Computed values

1. Pm-3m CoAl(110) on P21/c As2Se3(010): r2SCAN+rVV10 shortest interfacial contact distance 2.25 Å, interfacial dipole energy -0.21 eV
2. Pm-3n Nb3Ge(100) on Pnna GeAsSe(001): r2SCAN+rVV10 shortest interfacial contact distance 2.49 Å, interfacial dipole energy -1.67 eV